[r2SCAN+rVV10] YPuCl6 (space group C2): saturation magnetic polarisation Js = 0.24 T
[HSE06 hybrid DFT] LaTa3O9 (lanthanum tantalum oxide) (space group Pnma), O interstitial (O_i): (2+/1+) CTL above the VBM = 0.09 eV, (2+/1+) CTL below the CBM = 4.20 eV, (1+/0) CTL above the VBM = 1.01 eV, (1+/0) CTL below the CBM = 3.28 eV, (0/2−) CTL above the VBM = 1.66 eV, (0/2−) CTL below the CBM = 2.64 eV
[r2SCAN with HSE06 band edges] In2TiO5 (space group Pnma), Al on Ti's site (remark: further charges may be stable): (2+/0) CTL above the VBM = 0.89 eV, (2+/0) CTL below the CBM = 2.80 eV, (0/1−) CTL above the VBM = 1.21 eV, (0/1−) CTL below the CBM = 2.48 eV
[r2SCAN+rVV10] C2H8CdN4O8Re2S2 (space group P2_1/c): principal EFG component Vzz at the C site = 4.00 ×10²¹ V/m², EFG asymmetry parameter η at the C site = 0.01, principal EFG component Vzz at the S site = 21.5 ×10²¹ V/m², EFG asymmetry parameter η at the S site = 0.86, magnitude of e²qQ/h at the S site = 36.2 MHz, S NQR frequency ν_NQR (highest line) = 20.2 MHz
[derived from r2SCAN and from the RPA on formation and cohesion (on r2SCAN's orbitals)] SrCaCuGe3 (space group Fmmm): ΔEf(RPA) − ΔEf(DFT) = 0.054 eV per atom
[r2SCAN meta-GGA] Ba2ZnF6 (barium zinc fluoride) (space group P2_1/c): energy above the ground-state hull = 41 meV atom⁻¹, atomisation energy per atom = 4.83 eV per atom, mass density = 4.91 g/cm³
[r2SCAN+rVV10] C12H9BrClN3O4 (space group P-1): magnitude of e²qQ/h at the Cl site = 70.6 MHz, Cl NQR frequency ν_NQR (highest line) = 35.4 MHz
[r2SCAN meta-GGA] LiPd6Si4 (lithium palladium silicide) (space group P-6m2): reflectivity (450 nm) = 51 %, reflectivity (550 nm) = 47 %, reflectivity (633 nm) = 50 %, reflectivity (650 nm) = 51 %
[r2SCAN+rVV10] Ba6Sn7S20 (space group C2/c): electron DOS mass mde = 1.6 m0, effective density of states in the conduction band at 300 K = 5.3e+19 cm⁻³, E_CB2 − E_CB1 = 0.05 eV, effective mass (holes) = 2.6 m0, valence-band density-of-states effective mass = 2.2 m0, 300 K effective density of valence-band states NV = 7.9e+19 cm⁻³
[r2SCAN+rVV10] Se1 Te5 Zr4 (space group C2/m): imaginary part of the dielectric constant due to interband transitions at 0.5 eV = 8.3, imaginary part of the dielectric constant due to interband transitions at 0.75 eV = 6.8, imaginary part of the dielectric constant due to interband transitions at 1 eV = 14, imaginary part of the dielectric constant due to interband transitions at 1.25 eV = 24, imaginary part of the dielectric constant due to interband transitions at 1.5 eV = 27, imaginary part of the dielectric constant due to interband transitions at 2 eV = 16
[r2SCAN+rVV10] AgAu2F12 (space group P-1): Néel temperature = 2.5 K, TMF = 4.2 K, Curie-Weiss temperature θCW = 0.89 K, magnon bandwidth W = 3.5 meV, maximum spin-wave velocity = 0.91 km/s, min. magnon speed = 0.35 km/s
[r2SCAN meta-GGA] PbMgSnS3 (lead magnesium tin sulfide) (space group Imm2): ΔEf = -0.87 eV per atom
[r2SCAN meta-GGA] Ca1 Ge2 O7 Pu1 (space group C2): average electron effective mass = 43.00 m0
[r2SCAN meta-GGA] NaGdO2 (space group I41/amd), at 300 K: lattice thermal conductivity along the a axis = 6.6 W/m·K, b-axis lattice thermal conductivity = 6.6 W/m·K, κ_lat (c axis) = 5.6 W/m·K
[HSE06+SOC] ZnGa2Se2S2 (space group C2), holes: (PF/τ)_max (300 K) = 15 ×10¹⁰ W/(m K² s), (PF/τ)_max (600 K) = 42 ×10¹⁰ W/(m K² s), (PF/τ)_max (900 K) = 66 ×10¹⁰ W/(m K² s)
[r2SCAN meta-GGA] N3 S1 Y4 (space group P6_3/mmc): shear modulus = 100 GPa, elastic modulus = 244 GPa, Poisson's ratio ν = 0.22, mass density = 5.50 g/cm³, bulk modulus (K) = 143 GPa, universal anisotropy factor AU = 0.00